Calculated properties

Formula; Space group; Case; Theory; Remark; Result
V3N2; Pmn21; -; PBEsol, harmonic, at constant volume; -; harmonic lattice specific heat at 298 K computed with the PBEsol functional 91.0 J/(mol K)
Pd2AgGa8; C2/m; -; r2SCAN; -; "formation energy relative to the convex hull 103 meV atom⁻¹; E_coh per atom 3.22 eV/atom; Fermi-level density of states 0.28 per eV per atom; unenhanced Sommerfeld coefficient γ 7.2 mJ/(mol K²); volumetric mass density 7.44 g cm⁻³"
TbCuAs2; P4/nmm; -; r2SCAN; -; "formation energy relative to the convex hull 0.0 meV atom⁻¹; Fermi-level density of states 0.21 per eV per atom; unenhanced Sommerfeld coefficient γ 1.96 mJ/(mol K²); volumetric mass density 8.25 g cm⁻³"
CoNi4; R-3m; -; PBEsol+DMFT; -; Sommerfeld coefficient γ 79.30 mJ/(mol K²)
CaAu2Ga; Pnma; -; r2SCAN; -; "formation energy relative to the convex hull 0.0 meV atom⁻¹; E_coh per atom 3.62 eV/atom; Fermi-level density of states 0.27 per eV per atom; unenhanced Sommerfeld coefficient γ 2.56 mJ/(mol K²); volumetric mass density 10.29 g cm⁻³; ΔH_f (incl. SOC) -0.695 eV/atom"
NdPt2Ge2; I4/mmm; -; r2SCAN; 4f levels left out; "formation energy relative to the convex hull 101 meV atom⁻¹; Fermi-level density of states 0.50 per eV per atom; unenhanced Sommerfeld coefficient γ 5.90 mJ/(mol K²); volumetric mass density 11.82 g cm⁻³; ΔH_f (incl. SOC) -0.881 eV/atom"
TiVGe; I4/mmm; -; PBEsol+DMFT; -; Sommerfeld coefficient γ 4.857 mJ/(mol K²)
Ir2RhCo3; P3m1; (11-20) surface, 3.9 Å film; PBEsol+DMFT; -; Sommerfeld coefficient γ 117.90 mJ/(mol K²)
TiNbSe; P4/nmm; isolated sheet, 2 layers; PBEsol+DMFT; -; Sommerfeld coefficient γ 4.236 mJ/(mol K²)
PdNi2; C2/m; -; PBEsol+DMFT; -; Sommerfeld coefficient γ 69.18 mJ/(mol K²)
ZrTiW; Imma; -; PBEsol+DMFT; -; Sommerfeld coefficient γ 9.159 mJ/(mol K²)
ZrPdAg; I4mm; -; PBEsol+DMFT; -; Sommerfeld coefficient γ 3.351 mJ/(mol K²)
Hf6Zn6O; Fd-3m; -; r2SCAN; -; "formation energy relative to the convex hull 0.0 meV atom⁻¹; E_coh per atom 4.52 eV/atom; Fermi-level density of states 0.80 per eV per atom; unenhanced Sommerfeld coefficient γ 24.3 mJ/(mol K²); volumetric mass density 11.75 g cm⁻³; ΔH_f (incl. SOC) -0.681 eV/atom"
Yb3Pd4; R-3; -; r2SCAN; -; "formation energy relative to the convex hull 9 meV atom⁻¹; E_coh per atom 4.03 eV/atom; Fermi-level density of states 2.14 per eV per atom; unenhanced Sommerfeld coefficient γ 35.35 mJ/(mol K²); volumetric mass density 11.17 g cm⁻³; ΔH_f (incl. SOC) -0.852 eV/atom"
La3BiThO4Te; P4mm; -; r2SCAN, harmonic; -; "upper bound over lower bound of the lowest forbidden phonon frequency range (DFT-r2SCAN, 1 if there is none) 1.16; phonon zero-point energy computed with the r2SCAN functional 38.9 meV atom⁻¹; vib. entropy (298 K, r2SCAN) 323 J/(mol K)"
HfZr6Ti2; P6/mmm; -; r2SCAN; -; "formation energy relative to the convex hull 52 meV atom⁻¹; E_coh per atom 5.50 eV/atom; Fermi-level density of states 0.89 per eV per atom; unenhanced Sommerfeld coefficient γ 18.81 mJ/(mol K²); volumetric mass density 7.07 g cm⁻³; ΔH_f (incl. SOC) 0.041 eV/atom"